First-principles data

compound & symmetry & case & method & result \\
\hline
cubic ordered Cd$_{0.25}$Zn$_{0.75}$Te & P$\bar{4}$3m & - & Stillinger-Weber (force field) & volume 29.7 Å³ per atom \\
BaAg2Sc2S5 & P4/mmm & - & HSE06 & calculated band gap 0.21 eV \\
monoclinic MnVO$_3$ & Cc & - & r2SCAN & density 5.02 g/cm³; cohesive energy 5.64 eV/atom; states at Fermi level 0.144 per eV per atom \\
MnFe3Pd2Pt2 & P4mm & -3.6% uniaxial strain along [001] & r2SCAN & magnetic moment 1.96 μB per atom \\
tetragonal RbNi$_2$P$_2$ & I4/mmm & - & r2SCAN & density 4.48 g/cm³; energy above competing phases 35 meV/atom; cohesive energy 3.93 eV/atom; states at Fermi level 0.45 per eV per atom \\
monoclinic Zr$_2$S$_3$ & C2/m & - & r2SCAN & volume 20.5 Å³ per atom \\
CsAgCl2 & Cmcm & - & r2SCAN & electronic permittivity by r2SCAN 3.15 \\
orthorhombic LiMn$_3$CuP$_3$ & Pmn2$_1$ & - & r2SCAN & largest atomic moment 3.61 μB; magnetisation 0.00 T; size of the spin polarisation at Fermi level 0.0 %; lead of parallel spins over the best other order -367 meV per magnetic atom \\
orthorhombic MgSeO$_4$ & Cmcm & - & r2SCAN & density 3.83 g/cm³; energy above competing phases -70 meV/atom; cohesive energy 4.17 eV/atom \\
cubic Mg$_2$SiS$_4$ & Fd$\bar{3}$m & - & PET-OMAD-S+D3(BJ) (machine-learned potential) & mean lattice thermal conductivity at 300 K 10.44 W/(m K); mean lattice thermal conductivity at 300 K with a single isotope of each element 10.56 W/(m K) \\
orthorhombic Y$_4$Rh$_4$Si$_7$ & Imm2 & - & r2SCAN & density 5.92 g/cm³; energy above competing phases 52 meV/atom; cohesive energy 5.75 eV/atom; states at Fermi level 0.35 per eV per atom \\
orthorhombic HfTi$_2$SiO$_8$ & Pmmm & at 7.5 GPa & mBJ & calculated band gap 2.54 eV \\